* LaS₂ (lanthanum disulfide) [Pnma, #62]: HSE06+SOC intrinsic charge-carrier density (ni, 900 K) 2.7e+16 per cm³
* O5 Sc2 Sr3 Te1 [P4/mmm, #123]: HSE06 hybrid DFT calculated band-gap energy 3.18 eV